compound, space group, method, result
SrMgSSe, R3m, MACE-MPA-0 (machine-learned potential), "volume of the conventional unit cell (hexagonal axes, Z = 3) 291.2 Å³"
BaTaReO₃(PO₄)₂, R3, r²SCAN, unit-cell volume (hexagonal axes) 666.7 Å³; number of atoms in the cell 48
Ta₂CuB₂, Cmmm, r²SCAN, unit-cell volume 113.5 Å³; number of atoms in the cell 10
BiNO₂F₆, Cmmm, HSE06+D3, unit cell volume 294.8 Å³; number of atoms in the cell 20
ZnSnSi₂O₆, R-3, r²SCAN+rVV10, unit cell volume (hexagonal axes) 743.2 Å³; number of atoms in the cell 60
K₂PtO₂, Immm, HSE06+D3, volume of the unit cell 163.3 Å³; number of atoms in the cell 10
Hf₂SnC MAX phase, -, r²SCANh, unit cell volume 138.1 Å³; number of formula units Z 2; volume per atom 17.26 Å³
YLiTi2O6, Pmn21, r²SCAN, unit cell volume 215.4 Å³; number of formula units Z 2
Hg₄CdS₅, I-4m2, r²SCAN, unit-cell volume 520.6 Å³; number of formula units Z 2; volume per atom 26.03 Å³
NiCuAl, I4mm, GGA-PBE, unit-cell volume 73.10 Å³; number of atoms in the cell 6
HfGeSi₂O₈, P3m1, MACE-MPA-0 (machine-learned potential), cell volume 251.6 Å³; number of atoms in the cell 12
NiSO₄, Cmcm, revTPSS, cell volume V (24 atoms) 258.5 Å³
L12 YAl₃, -, GGA-PBEsol, cell volume V (Z = 1) 75.31 Å³
Co₂PtNi, Cmmm, PET-OMat-S (machine-learned potential), unit cell volume (Z = 2) 98.18 Å³
ZnNi4O5, C2/m, r²SCAN, volume of the unit cell (Z = 2) 183.2 Å³
CaMgNb₂P₄, P4/mmm, MACE-MPA-0 (machine-learned potential), unit-cell volume 146.0 Å³; number of atoms in the cell 8
Zr₂Co₃Al, R-3m, GGA-PBEsol, "unit cell volume (hexagonal axes, 18 atoms) 250.5 Å³"
Te-I, -, revPBE, volume of the conventional unit cell 109.8 Å³; number of atoms in the cell 3
Sn₃GeTeSe₃, Cm, PET-OMat-S (machine-learned potential), unit-cell volume 467.5 Å³; number of formula units Z 2
CaLa₂Au₆, P6/mmm, r²SCAN, cell volume V (Z = 1) 215.0 Å³
ZrSSe, P3m1, LDA, cell volume V (3 atoms) 67.10 Å³
YNb₂Ni₂, I4/mmm, GGA-PBEsol, volume of the unit cell 173.7 Å³; number of atoms in the cell 10
Cu₂InGaTe₄, I-4, GGA-PBE, volume of the conventional unit cell 476.5 Å³; number of formula units Z 2
Ca₄NAsTe, Cmcm, PET-OMat-S (machine-learned potential), volume of the unit cell 700.6 Å³; number of formula units Z 4